| Compound | Symmetry | Case | Theory | Remark | Result |
|---|---|---|---|---|---|
| Cu6Zn2Sn | C2/m | - | DFT (r2SCAN) | - | interband imaginary permittivity ε″ at 3 eV 8.8; interband imaginary permittivity ε″ at 5 eV 7.0 |
| KYGeS4 | P2_1 | at 600 kelvin | r²SCAN+rVV10 | - | median heat-carrier speed in the least thermally conductive direction 1.3 km s⁻¹; median heat-carrier lifetime in the least thermally conductive direction 4.0 ps |
| Hg3GaI | P1 | - | r²SCAN+rVV10 | - | Hg–Ga nearest-neighbor distance 2.70 Å; Ga–I nearest-neighbor distance 2.79 Å |
| Pd3C2 | P-31m | - | DFT (r2SCAN) | - | crystal density 8.67 g/cm^3; signed distance to the hull of all other phases (positive above) 68 meV atom⁻¹; cohesive energy of the solid 5.44 eV/atom; density of states at the Fermi energy 0.81 per eV per atom |
| a-B0.53Mg0.47OxNy (N/(N+O) = 0.29) | - | - | r²SCAN+rVV10 | a learned potential made the glass | site-averaged B Born charge 1.97 e; site-averaged Mg Born charge 2.03 e; site-averaged N Born charge -2.00 e; site-averaged O Born charge -1.72 e |
| ScGaO3 | C2/c | - | DFT (r2SCAN) | - | electron effective mass perpendicular to the bc plane 0.46 m₀; b-axis electron effective mass 0.52 m₀; electron mass parallel to the c-axis 0.77 m₀ |
| HgCdTe2 | Cm | - | r²SCAN+rVV10 | - | C11 64.9 GPa; C12 30.6 GPa; C13 34.5 GPa; C22 60.6 GPa; C23 34.9 GPa; C33 57.9 GPa |
| Hf2NbGa2 | P4/mbm | - | DFT (r2SCAN) | - | ΔHf -0.49 eV/atom |
| C2H8Ag2ClN5O3S2 | P-1 | - | hybrid DFT (HSE06) | - | calculated band gap 3.73 eV |
| AuAsTe | Cm | - | r²SCAN+rVV10 | - | 5s-projected electron count per Te site in the occupied bands 1.9; barycentre of the filled part of the Te 5s band referenced to the Fermi energy -11.68 eV; 5p-projected electron count per Te site in the occupied bands 4.1; barycentre of the filled part of the Te 5p band referenced to the Fermi energy -3.53 eV |
| cubic CdTe (110)/tetragonal Ba2CaWO6 (112) | - | - | r²SCAN+rVV10 | - | work of separation 0.70 J/m2; shortest interfacial contact distance 2.17 Å; interfacial dipole energy 0.94 eV |
| NaGdCl4 | P-1 | - | r²SCAN+rVV10 | - | principal component of the electric field gradient at the sodium site -0.23 ×10²¹ V/m²; EFG asymmetry (Na) 0.75; Na quadrupolar coupling magnitude 0.581 MHz; highest nuclear quadrupole resonance frequency of sodium 0.317 MHz; principal component of the electric field gradient at the gadolinium site -7.16 ×10²¹ V/m²; EFG asymmetry (Gd) 0.72 |